DFT results

r2SCAN meta-GGA run on triclinic Sr2V2O7 finished: magnetic moment per formula unit = 0.00 μB
PBE+U run on sodium cobalt chromium oxide Na2CoCrO4 (space group No. 15) finished: magnetic moment per formula unit = 0.00 μB
r2SCAN meta-GGA run on lead titanium oxide PbTiO4 (space group No. 18) finished: magnetic moment per formula unit = 0.00 μB
DFT (PBEsol) run on lithium palladium hydride Li2PdH4 (space group No. 139) finished: magnetic moment per formula unit = 0.00 μB
revPBE+D3 run on Tl-2212 (Tl2Ba2CaCu2O8) finished: magnetic moment per formula unit = 0.00 μB
r2SCAN+rVV10 run on Co-Pt-Ni compound CoPtNi4 (space group No. 10) (remark: another spin order may be lower) finished: magnetic moment per formula unit = 5.5 μB
r2SCAN+rVV10 run on strontium indium arsenide SrIn2As2 (space group No. 194) finished: magnetic moment per formula unit = 0.00 μB
HISS run on Ni-Cu compound Ni5Cu (space group No. 187) (remark: other calculations of this phase find no net moment) finished: magnetic moment per formula unit = 4.26 μB
HSE06 hybrid DFT run on hexagonal Mg3BN3 finished: magnetic moment per formula unit = 0.00 μB
DFT (PBEsol) run on FeNi8Cu2 (space group C2/m) (remark: another spin order may be lower) finished: magnetic moment per formula unit = 6.89 μB
DFT (PBEsol) run on chromium cobalt carbide Cr2Co2C (space group No. 166) (remark: another spin order may be lower) finished: magnetic moment per formula unit = 2.49 μB
r2SCAN meta-GGA run on Ba-Ag-In compound BaAg2In2 (space group No. 62) finished: magnetic moment per formula unit = 0.00 μB
DFT-LDA run on Hf-Mn-Cu-Zn compound HfMnCu3Zn (space group No. 160) (remark: not the ground state) finished: magnetic moment per formula unit = 2.6 μB
DFT-LDA run on Pd-Ni compound Pd3Ni5 (space group No. 10) (remark: another spin order may be lower) finished: magnetic moment per formula unit = 4.33 μB
DFT (PBEsol) run on Gd3S2F4 (space group No. 139) (remark: another spin order may be lower) finished: magnetic moment per formula unit = 20.35 μB
DFT (PBEsol) run on hafnium tungsten boride HfWB2 (space group No. 38) finished: magnetic moment per formula unit = 0.00 μB